Computed values

We ran HSE06 + spin-orbit coupling on electrons in Tl3ScF6 (Fm-3m) and found that its Seebeck coefficient (1e+18 cm⁻³ doping, 300 K) is -600 μV K⁻¹, its Seebeck coefficient (1e+19 cm⁻³ doping, 300 K) is -402 μV K⁻¹, its Seebeck coefficient (1e+20 cm⁻³ doping, 300 K) is -212 μV K⁻¹ and its Seebeck coefficient (1e+21 cm⁻³ doping, 300 K) is -63 μV K⁻¹.
We ran r2SCAN+rVV10 on Fm-3m CrN (100)/F-43m SiGe (110) and found that its work of interfacial separation is 1.29 J m⁻², its minimum distance across the interface d_min is 2.49 Å and its dipole-induced potential shift at the interface is -1.09 eV.
When holes in Mg2B2O5 (P-1) is calculated with r2SCAN + spin-orbit coupling (remark: The holes are so heavy that they may hop rather than move in bands, which the calculation assumes), the (PF/τ)_max (300 K) is 12 ×10¹⁰ W/(m K² s), the (PF/τ)_max (600 K) is 11 ×10¹⁰ W/(m K² s) and the (PF/τ)_max (900 K) is 11 ×10¹⁰ W/(m K² s).
When ordered Ga0.25Al0.75 (I4/mmm) is calculated with r²SCAN, the real part of the dielectric function at 633 nm is -63 and the imaginary dielectric function ε2(633 nm) is 33.
When a selenium self-interstitial in YSbSe3 (P21/m) (growth conditions giving the lowest defect formation energy) is calculated with r2SCAN+rVV10 with HSE06 band edges (remark: further charges may be stable), the energy of formation for net charge 0 with the electron chemical potential at the VBM is 1.07 eV, the energy of formation for net charge -1 with the electron chemical potential at the VBM is 2.27 eV and the energy of formation for net charge -2 with the electron chemical potential at the VBM is 2.57 eV.
When Zr12Ti3CrRu8O4 (R-3m) is calculated with r²SCAN, the atomic volume is 15.9 Å3/atom.
When Li2BaGeSTeSe2 (Cm) is calculated with HSEsol, the calculated band gap Eg is 1.89 eV.
We ran r2SCAN+rVV10+SOC on IrNiSi2 (Pmm2) and found that its density of electronic states g(E) within roughly 0.2 eV on either side of the Fermi level is 0.273 states/eV per atom and its Fermi-surface average of vF is 5.482 10⁵ m/s.
When TaAgAl (P21/m) is calculated with r²SCAN, the minimum Ta–Al interatomic distance is 2.70 Å and the minimum Ag–Al interatomic distance is 2.76 Å.
When Lu2Co(SO4)2(TeO3)2 (P-1) (300 K) is calculated with r2SCAN+U, the 100 × F_cubic/F_harmonic at classical thermal displacements is 14, the 100 × τ_4ph⁻¹/τ_total⁻¹ for heat-carrying modes is 14 and the coherences' conductivity κC as a percentage of total lattice thermal conductivity is 11.
When a missing oxygen atom in ordered Ga0.25Al1.75O3 (R-3) (18f (0.0, 0.16, 0.25)) is calculated with DD-RSH-CAM (remark: further charges may be stable), the trap level Et − Ev (+2/+1) is 4.78 eV, the trap depth Ec − Et (+2/+1) is 4.60 eV, the trap level Et − Ev (+1/0) is 5.33 eV, the trap depth Ec − Et (+1/0) is 4.05 eV, the trap level Et − Ev (0/-2) is 8.60 eV and the trap depth Ec − Et (0/-2) is 0.79 eV.
We ran rev-vdW-DF2 on Rb3KCa2Pb2 (Pm) and found that its calculated band gap Eg is 0.00 eV.
We ran r²SCAN on Ca5MgAg4 (P4/mmm) and found that its DOS at the Fermi level is 0.90 per eV per atom.
We ran r²SCAN on Ti3NiZn2 (P4mm) and found that its per-atom electron population of the occupied Ti(3d) states is 3.1, its mean energy of the filled titanium 3d states measured from the Fermi level is -1.59 eV, its per-atom electron population of the occupied Ni(3d) states is 8.9, its mean energy of the filled nickel 3d states measured from the Fermi level is -2.33 eV, its per-atom electron population of the occupied Zn(3d) states is 9.9 and its mean energy of the filled zinc 3d states measured from the Fermi level is -7.44 eV.
We ran r2SCAN with HSE06 band edges on magnesium on the indium site in Ba2InO3F (P4/nmm) (remark: further charges may be stable) and found that its trap level Et − Ev (0/-1) is 0.75 eV and its trap depth Ec − Et (0/-1) is 2.87 eV.
We ran r2SCAN+rVV10 on F-43m InAs (110)/Fm-3m TbN (100) and found that its work of interfacial separation is 0.61 J m⁻², its minimum distance across the interface d_min is 2.31 Å and its dipole-induced potential shift at the interface is 1.45 eV.
We ran r²SCAN on ZrAl5C4 (P3m1) and found that its density of electronic states g(E) within roughly 0.2 eV on either side of the Fermi level is 0.289 states/eV per atom.
We ran r2SCAN+rVV10 on SrBiBSe4 (C2/m) and found that its energy above the ground-state hull is 61 meV per atom, its cohesion energy is 3.94 eV/atom, its volumetric mass density is 5.57 g/cm3 and its SOC-corrected formation energy is -0.825 eV/atom.
When ZnIn3AsTe4 (P1) is calculated with r²SCAN, the Kurtz–Perry effective second-harmonic generation coefficient dKP is 94.1 pm/V, the d_max for E(2ω) ∥ E(ω) is 135 pm/V and the Miller's ratio is 0.159 pm/V.
When Rb4KTl3Br8 (R-3m) is calculated with r2SCAN+rVV10, the valence-band separation Ev1 − Ev2 is 0.00 eV.
When Si on P's site in beta-ZnP2 (P21/c) (site 4e at 0.08 0.74 0.89) is calculated with r2SCAN with HSE06 band edges, the trap level Et − Ev (0/-1) is 0.93 eV and the trap depth Ec − Et (0/-1) is 0.52 eV.
We ran r²SCAN on K2TlAl3F12 (R-3m) and found that its electron DOS effective mass is 2.2 m0, its effective conduction band density of states (300 K) is 8.3e+19 per cm³, its energy separation between the two lowest conduction bands is 0.59 eV, its valence-band hole effective mass is 7.2 m0, its density of states effective mass of holes is 16 m0 and its effective density of states in the valence band at 300 K is 1.7e+21 per cm³.
When ordered Mg0.5Zn0.5Se (I-42d) is calculated with MS2 (remark: doubtful: it includes the strain energy of another functional's geometry), the formation enthalpy is -1.00 eV/atom.
When CuPt (Pmma) is calculated with r2SCAN+SOC, the density of electronic states g(E) within roughly 0.2 eV on either side of the Fermi level is 0.699 states/eV per atom.